DFT results

crystal & symmetry & theory & splitting between the lowest and next conduction bands at the conduction band minimum [eV] & minimum splitting between the top two valence bands near the VBM [eV] & effective hole mass m$_h$* along the direction of smallest mass [m₀] & highest hole effective mass in any crystal direction [m₀] & magnitude of the exchange splitting of the valence band edge [eV] & energy separation between the highest and second-highest valence bands at the VBM k-point [eV] \\
\hline
YWN$_3$ & C2/c, monoclinic & r2SCAN & 0.14 & 0.10 & 0.57 & 2.84 & 0.00 & 0.29 \\